DFT results

Within r2SCAN, LaBiCu2O2S2 (space group P4mm, tetragonal) is found to have a largest linear electro-optic coefficient of 20.3 pm/V, a largest EO figure of merit n³r of 498 pm/V and a maximum n³r/ε with ε along the applied field of 12.4 pm/V.